DFT results

- La2Ni2Si in Immm, orthorhombic: r2SCAN+rVV10 r2SCAN+rVV10 work of adhesion Wad with Ru(0001) 2.16 J/m^2, r2SCAN+rVV10 interfacial energy with Ru(0001) 2.05 J/m^2, r2SCAN+rVV10 wetting ratio with Ru(0001) 0.335